* ScRu6P4 (P-6m2), (0001) surface, ending in Ru3P3 over ScRu3P and, on the other side, ending in ScRu3P over Ru3P3: r²SCAN mean surface energy 2.49 J/m², mean tensile surface stress averaged over directions 1.8 N/m
* BiHgN (bismuth mercury nitride) (P$\bar{1}$, No. 2), (011) slab, outermost layer Hg (out of BiHg), subsurface N and, on the other side, outermost layer Bi (out of BiHg), subsurface Hg: r2SCAN+rVV10 mean surface energy 0.21 J/m², mean tensile surface stress averaged over directions 0.3 N/m
* Zn2GeSiP4 (I-4), (110) surface, ending in ZnGeP2 over ZnSiP2 and, on the other side, ending in ZnSiP2 over ZnGeP2: r²SCAN mean surface energy 0.93 J/m², empty surface states below conduction bottom 0.51 eV, mean tensile surface stress averaged over directions 0.7 N/m
* Ta$_4$Mn$_3$Fe intermetallic (Pmmm, No. 47), (011) slab, outermost layer TaMn, subsurface TaMn and TaMn and, on the other side, outermost layer TaFe, subsurface TaMn: r²SCAN mean surface energy 2.93 J/m², mean tensile surface stress averaged over directions 2.4 N/m
* AuCu3-type NpPd$_3$, (110) slab, outermost layer 2 Pd, subsurface NpPd and, on the other side, outermost layer NpPd, subsurface 2 Pd: r²SCAN mean surface energy 1.69 J/m², mean tensile surface stress averaged over directions 1.9 N/m
* TbPt4In (F-43m), (110) surface, ending in half a plane of Pt over TbPt2In: r²SCAN mean surface energy 1.37 J/m², mean tensile surface stress averaged over directions 1.7 N/m
* V$_2$MnRu intermetallic (P4/mmm, No. 123), (001) slab, outermost layer V, subsurface Mn and, on the other side, outermost layer Ru, subsurface V: r²SCAN mean surface energy 2.66 J/m², mean tensile surface stress averaged over directions 1.9 N/m
* Ba$_3$Sb$_2$O (Pbam, No. 55), (110) slab, outermost layer Ba, subsurface Ba and Sb: r2SCAN+rVV10 mean surface energy 0.67 J/m², filled surface states above valence top 0.35 eV, mean tensile surface stress averaged over directions 0.2 N/m
* LiSmGe (lithium samarium germanide) (P$\bar{6}$2m, No. 189), (10$\bar{1}$0) slab, outermost layer Ge, subsurface Sm and, on the other side, outermost layer Li, subsurface LiSmGe: r²SCAN mean surface energy 1.28 J/m², mean tensile surface stress averaged over directions 0.4 N/m
* La2Au4SnBi (P-3m1), (10-11) surface, ending in Au over Sn and Au and, on the other side, ending in Au over Au: r²SCAN mean surface energy 0.91 J/m², mean tensile surface stress averaged over directions 1.2 N/m
* thiospinel CoRh$_2$S$_4$, (100) slab, outermost layer 2 S, subsurface 2 Rh and, on the other side, outermost layer Co, subsurface 2 S: r²SCAN mean surface energy 0.98 J/m², mean tensile surface stress averaged over directions -0.6 N/m
* Fe$_5$Ga$_3$ intermetallic (Cmmm, No. 65), (010) slab, outermost layer a half layer of Ga, subsurface 2 Fe and, on the other side, outermost layer a half layer of Ga, subsurface Fe$_3$Ga: r²SCAN mean surface energy 1.80 J/m², mean tensile surface stress averaged over directions 1.8 N/m
* Bi$_4$InS$_7$ (bismuth indium sulfide) (Cm, No. 8), (001) slab, outermost layer S, subsurface Bi: r2SCAN+rVV10 mean surface energy 0.30 J/m², mean tensile surface stress averaged over directions 0.2 N/m
* ThNiIn intermetallic (P$\bar{6}$2m, No. 189), (10$\bar{1}$0) slab, outermost layer In, subsurface Ni and, on the other side, outermost layer ThNiIn, subsurface In: r²SCAN mean surface energy 1.39 J/m², mean tensile surface stress averaged over directions 1.6 N/m
* Be$_2$SnGeP$_4$ (I$\bar{4}$, No. 82), (101) slab, outermost layer a half layer of Be, subsurface P: r²SCAN mean surface energy 1.20 J/m², mean tensile surface stress averaged over directions 1.2 N/m
* ScPdGe (P-62m), (0001) surface, ending in Pd3Ge2 over Sc3Ge and, on the other side, ending in Sc3Ge over Pd3Ge2: r²SCAN mean surface energy 1.88 J/m², mean tensile surface stress averaged over directions 0.9 N/m
* CaLaFeSbO$_6$ (P1, No. 1), (1$\bar{1}$1) slab, outermost layer a half layer of O, subsurface O and, on the other side, outermost layer a half layer of O, subsurface FeSb: r2SCAN+U mean surface energy 1.09 J/m², filled surface states above valence top 0.20 eV, empty surface states below conduction bottom 1.12 eV, mean tensile surface stress averaged over directions 0.4 N/m
* Sc$_4$S$_3$ (scandium sulfide) (Cmmm, No. 65), (110) slab, outermost layer S, subsurface 2 Sc and, on the other side, outermost layer 2 Sc, subsurface 2 S: r²SCAN mean surface energy 1.35 J/m², mean tensile surface stress averaged over directions 1.1 N/m
* Cu$_3$Al intermetallic (I4/mmm, No. 139), (001) slab, outermost layer CuAl, subsurface 2 Cu and, on the other side, outermost layer 2 Cu, subsurface CuAl: r²SCAN mean surface energy 1.78 J/m², mean tensile surface stress averaged over directions 1.0 N/m